Simulation summary

Tm8SiP6 (space group #225) / r²SCAN (remark: 4f moments left out) / magnetic moment per formula unit: 0.00 μB
TlI-type TlCl / GGA-PBE / magnetic moment per formula unit: 0.00 μB